First-principles data

formula  space group  functional  remark  result
ST12 Ge  -  r²SCAN+rVV10  -  volume of the conventional unit cell (12 atoms) 248.7 Å³
Ba₃Zn₅  P6₃/mmc  r²SCAN  -  volume of the conventional unit cell (16 atoms) 442.1 Å³
S₅O₈Cl₆  C2  r²SCAN+D4  -  volume of the conventional unit cell (38 atoms) 802.9 Å³
Ba₂SrMg₂As₄  C2/m  PET-OMAD-S (machine-learned potential)  -  volume of the conventional unit cell 498.2 Å³; number of atoms in the cell 18; volume per atom 27.68 Å³
Sr₂NiNbO₆  I4/m  r²SCAN  -  volume of the conventional unit cell (Z = 2) 239.6 Å³
CaZn₂Al₂  I4/mmm  r²SCAN  -  volume of the conventional unit cell 189.9 Å³; number of atoms in the cell 10
Ti₂PtNi  P2₁/m  r²SCAN  -  volume of the conventional unit cell 115.8 Å³; number of formula units Z 2
ordered AlP₀.₅As₀.₅  R3m  PET-OMat-S (machine-learned potential)  -  volume of the conventional unit cell (hexagonal axes) 266.0 Å³; number of atoms in the cell 12
ordered Mg₀.₅Cd₀.₅Se₀.₂₅S₀.₇₅  P1  WC  -  volume of the conventional unit cell 187.2 Å³; number of atoms in the cell 8; volume per atom 23.40 Å³
SrPt₅  P6/mmm  WC  -  volume of the conventional unit cell 110.7 Å³; number of formula units Z 1
Ba₆MgHf(BO₃)₆  R3̄  r²SCAN  -  volume of the conventional unit cell (hexagonal axes, Z = 3) 1317 Å³
AgOsO₃  C2/m  r²SCAN  -  volume of the conventional unit cell (Z = 4) 271.0 Å³
CoPS  Pca21  r²SCAN+rVV10  -  volume of the conventional unit cell 156.5 Å³; number of atoms in the cell 12; volume per atom 13.04 Å³
Rb₃CeDy₃Se₈  R3̄m  r²SCAN+rVV10  -  volume of the conventional unit cell (hexagonal axes, 45 atoms) 1439 Å³; volume per atom 31.98 Å³
LaYNiCu  F4̄3m  PET-OMat-S (machine-learned potential)  -  volume of the conventional unit cell 347.6 Å³; number of atoms in the cell 16
MgNi₅As₄  Amm2  r²SCAN+rVV10  -  volume of the conventional unit cell 285.8 Å³; number of atoms in the cell 20; volume per atom 14.29 Å³
Ag₂In  Cm  r²SCAN  -  volume of the conventional unit cell 228.5 Å³; number of formula units Z 4
CdMo6S8  R-3  r²SCAN  -  volume of the conventional unit cell (hexagonal axes, Z = 3) 831.6 Å³
ordered Hf₀.₂₅Zr₀.₂₅Ti₀.₅O₂  P422  PBEsol  -  volume of the conventional unit cell 123.9 Å³; number of atoms in the cell 12
PtP₂I₂  P2₁/c  r²SCAN+rVV10  -  volume of the conventional unit cell 277.8 Å³; number of formula units Z 2
ordered Zn₀.₂Cd₀.₂Hg₀.₆S₀.₄Te₀.₆  Pm  PBEsol  -  volume of the conventional unit cell (20 atoms) 584.9 Å³; volume per atom 29.25 Å³
SrFeOsO₆  P312  AM05  doubtful  volume of the conventional unit cell (9 atoms) 117.7 Å³; volume per atom 13.07 Å³
KNaTe  P6̄2m  BEEF-vdW  -  volume of the conventional unit cell (Z = 3) 318.8 Å³; volume per atom 35.42 Å³
Ta3Hg2C2  P-3m1  r²SCAN  -  volume of the conventional unit cell 104.4 Å³; number of formula units Z 1; volume per atom 14.92 Å³
Hf  P6/mmm  r²SCAN  -  volume of the conventional unit cell 66.18 Å³; number of atoms in the cell 3
Fe₆CoIr  P4/mmm  r²SCAN  -  volume of the conventional unit cell 96.72 Å³; number of formula units Z 1
CuNiF₆  R3̄  r²SCAN  -  volume of the conventional unit cell (hexagonal axes) 260.2 Å³; number of atoms in the cell 24
beta-BaHf(PO₄)₂  -  r²SCAN  -  volume of the conventional unit cell 180.4 Å³; number of formula units Z 1
TaPt₅  Cmmm  r²SCAN-L  -  volume of the conventional unit cell 190.9 Å³; number of atoms in the cell 12
Rb₂CO₃  P2₁/c  PBE+D3  -  volume of the conventional unit cell (Z = 4) 435.8 Å³; volume per atom 18.16 Å³
MgCd2Te3  I-4m2  PBE  -  volume of the conventional unit cell 424.9 Å³; number of atoms in the cell 12; volume per atom 35.41 Å³
SnGe₂Si  R3̄m  r²SCAN  -  volume of the conventional unit cell (hexagonal axes) 601.4 Å³; number of formula units Z 6